First-principles data

1. AlSiCN in P3m1, #156: AFQMC on the volume (against r²SCAN) AFQMC volume correction 0.7 %